compound	space group	case	theory	frequency at which the normalised accumulated lattice thermal conductivity reaches 50% [cm^-1]	frequency at which the normalised accumulated lattice thermal conductivity reaches 90% [cm^-1]
Ca₄MgSe₅	#166	at 600 K	r2SCAN+rVV10	84	140